| compound | space group | system | functional | remark | result |
|---|---|---|---|---|---|
| orthorhombic Mn1 O7 Y3 | C222$_1$, #20 | - | r2SCAN meta-GGA | - | largest atomic moment 2.50 μB; magnetisation 0.00 T; lead of parallel spins over the best other order -5 meV per magnetic atom |
| brannerite-type ZnV2O6 | C2/m | F on O's site, site 4i at 0.35 0 0.89, in the growth that favours it most | r²SCAN with HSE06 band edges | - | formation energy with Fermi level at valence band top (charge +1) -2.07 eV; formation energy with Fermi level at valence band top (charge 0) 0.30 eV |
| GdPdBi | F-43m | - | HSE06+D3 | - | spin moment of Gd 7.06 μB |
| orthorhombic Cu1 La2 Mg4 Ru1 | Amm2, #38 | - | r2SCAN meta-GGA | - | interband ε2 (3 eV) 9.8; interband ε2 (5 eV) 4.6 |
| monoclinic Ca1 O2 Pd1 | C2/m, #12 | temperature: 300 | Boltzmann equation in PET-MAD, on a structure that the potential relaxed and DFT didn't | - | mean lattice thermal conductivity at 300 K by the Boltzmann equation in a learned potential 22.09 W/(m K); lattice thermal conductivity in its best direction at 300 K by the Boltzmann equation in a learned potential 37.26 W/(m K); lattice thermal conductivity in its worst direction at 300 K by the Boltzmann equation in a learned potential 10.25 W/(m K); ratio of the best direction's lattice thermal conductivity to the worst's at 300 K by the Boltzmann equation in a learned potential 3.63; mean lattice thermal conductivity with one isotope of each element at 300 K by the Boltzmann equation in a learned potential 22.89 W/(m K); mean width of the phonons, as a share of their frequency, at 300 K by the Boltzmann equation in a learned potential 1.29 % |
| Al1 Sb1 | - | native antimony interstitial (Sb$_{i}$), growth conditions giving the lowest defect formation energy | r²SCAN+rVV10 with HSE06 band edges | further charges may be stable | formation energy with Fermi level in mid gap 3.32 eV |
| orthorhombic Ag5 Ga1 Mn2 | Pbam, #55 | - | r2SCAN meta-GGA | not the ground state | volume 16.8 Å³ per atom |
| monoclinic Ir3 K2 O8 | C2/m, #12 | - | r2SCAN meta-GGA | - | largest atomic moment 0.54 μB; magnetisation 0.00 T; lead of parallel spins over the best other order -48 meV per magnetic atom |
| monoclinic Mn1 O8 W2 Y1 | P2/c, #13 | - | r²SCANh | - | calculated band gap 0.41 eV |
| monoclinic Pt2 S6 Sn1 | C2/m, #12 | 600 K | r²SCAN+rVV10 | - | median speed (heat carriers along the best direction) 2.8 km/s; median lifetime (heat carriers along the best direction) 19 ps |
| orthorhombic ordered Sn$_{0.5}$Ge$_{0.5}$S | Pmn2$_1$, #31 | - | HSE06 hybrid DFT | - | calculated least direct gap 1.80 eV; calculated band gap with spin-orbit coupling 1.26 eV; calculated least direct gap with spin-orbit coupling 1.79 eV |
| anhydrite (CaSO4) | Cmcm | (100) surface, ending in O over CaSO2 | r2SCAN meta-GGA | - | filled surface states above valence top 0.21 eV; empty surface states below conduction bottom 0.21 eV; tensile surface stress averaged over directions 0.7 N/m |
| CdZnS2 | P-4m2 | electrons | HSE06 + spin-orbit coupling | - | highest power factor over relaxation time (300 K) 1.8 ×10¹⁰ W/(m K² s); highest power factor over relaxation time (600 K) 4.8 ×10¹⁰ W/(m K² s); highest power factor over relaxation time (900 K) 8.6 ×10¹⁰ W/(m K² s) |
| rhombohedral Ca1 Mg1 O8 Sc4 | R3m, #160 | - | r2SCAN meta-GGA | - | distance to the next valence band 0.04 eV |
| tetragonal Lu4 S2 Si1 Sn1 | I$\bar{4}$m2, #119 | - | SevenNet-0 (machine-learned potential) | - | lowest optical phonon at the zone centre (negative if imaginary) 33.30 cm⁻¹ |
| monoclinic Cd1 Pb2 Se4 Sn1 | P2/m, #10 | - | HSE06 hybrid DFT | - | calculated band gap 0.00 eV |
| orthorhombic Ag2 Cd1 S4 Si1 | Pmn2$_1$, #31 | - | r2SCAN meta-GGA | - | lowest optical phonon at the zone centre (negative if imaginary) 31.53 cm⁻¹ |
| tetragonal Co2 Eu1 P2 | I4/mmm, #139 | - | r2SCAN meta-GGA | - | absorption of a small sphere in water (400 to 700 nm) 24 μm²/μm³; absorption of a small sphere in water (700 to 1350 nm) 7.5 μm²/μm³ |
| monoclinic Ni2 Sn1 V1 | C2/m, #12 | - | r2SCAN meta-GGA | - | sizes of spin moments (with spin-orbit coupling, V) 1.59 μB |
| monoclinic O8 Pb1 Si2 Sn1 | P2/m, #10 | - | r2SCAN meta-GGA | doubtful: two programs disagree under PBEsol | calculated smallest direct gap 1.422 eV |
| Na2Cu(AsO4)(CO3) | P21/m | - | r2SCAN meta-GGA | - | hole mass (at 14° from [101]) 44 m_e |
| hexagonal Ca3 In3 Pt2 | P$\bar{6}$2m, #189 | - | r2SCAN meta-GGA | - | permittivity at 633 nm (ε1) -9.6; permittivity at 633 nm (ε2) 11 |
| orthorhombic Ba1 Br3 Na1 | Pnma, #62 | temperature: 300 | Boltzmann equation in PET-MAD, on a structure that the potential relaxed and DFT didn't | - | share of the lattice thermal conductivity that is tunnelling between modes at 300 K by the Boltzmann equation in a learned potential 37.00 %; share of the heat-carrying phonons' scattering that is by four-phonon collisions at 300 K by the Boltzmann equation in a learned potential 16.0 %; free path beyond which half of the heat is carried at 300 K by the Boltzmann equation in a learned potential 4.4 nm; lattice thermal conductivity along a at 300 K by the Boltzmann equation in a learned potential 0.48 W/(m K); lattice thermal conductivity along b at 300 K by the Boltzmann equation in a learned potential 0.42 W/(m K); lattice thermal conductivity along c at 300 K by the Boltzmann equation in a learned potential 0.39 W/(m K) |
| triclinic Cl9 In1 Li1 Nb3 | P$\bar{1}$, #2 | - | r2SCAN meta-GGA | - | shear modulus 11.4 GPa; Young's modulus 29.1 GPa; Poisson ratio 0.28; density 3.65 g/cm³; hydrostatic bulk modulus 21.2 GPa; universal anisotropy index 0.84 |
| tetragonal zirconium silicon selenide (001)/orthorhombic ScAlN$_2$ (010) [wurtzite (10-10)] | - | - | r²SCAN+rVV10 | this method failed a lab check: work of separation | work of separation 0.77 J/m² |
| tetragonal Co1 Fe2 Ni4 Pd1 | P4/mmm, #123 | keeping the Fe$_2$PtPdNi$_4$ lattice | HSE03 | - | calculated band gap 0.00 eV |
| tetragonal Au4 Cu5 Rh1 | P4/mmm, #123 | - | r2SCAN meta-GGA | - | mean Bader charge (Rh) -0.24 e; mean Bader charge (Cu) 0.32 e; mean Bader charge (Au) -0.34 e |
| monoclinic F7 Ir1 Li3 | Cm, #8 | - | r2SCAN meta-GGA | - | effective density of valence states at 300 K 7.8e+20 per cm³; distance to the next valence band of its spin 0.04 eV; distance to the valence top of the other spin 0.31 eV |
| tetragonal Cu4 Ga3 Ge1 La2 | P$\bar{4}$m2, #115 | - | r2SCAN meta-GGA | - | interband ε2 (0.5 eV) 83; interband ε2 (0.75 eV) 42; interband ε2 (1 eV) 28; interband ε2 (1.25 eV) 18; interband ε2 (1.5 eV) 22; interband ε2 (2 eV) 16 |
| orthorhombic Ni5 Y12 Zn1 | Immm, #71 | - | r2SCAN meta-GGA | - | elastic constant (C11) 87.4 GPa; elastic constant (C12) 38.4 GPa; elastic constant (C13) 45.1 GPa; elastic constant (C22) 95.7 GPa; elastic constant (C23) 34.0 GPa; elastic constant (C33) 97.9 GPa |
| orthorhombic Pd3 S1 | Cmcm, #63 | - | r2SCAN meta-GGA | - | formation energy -0.27 eV per atom |
| Cs4Hg3F10 | I4/mmm | - | r2SCAN meta-GGA | - | electron density of states mass 0.55 m_e; effective density of conduction states at 300 K 1e+19 per cm³; distance to the next conduction band 0.76 eV; hole mass 1.5 m_e; hole density of states mass 5.6 m_e; effective density of valence states at 300 K 3.3e+20 per cm³ |